First-principles data

| formula | space group | method | conduction-band effective mass [mₑ] |
|---|---|---|---|
| RaPdTeO₆ | P312, trigonal | DFT (r2SCAN) | 2.00 |
| Ba₂TiPbO₆ | Fm3̄m, cubic | mBEEF | 0.35 |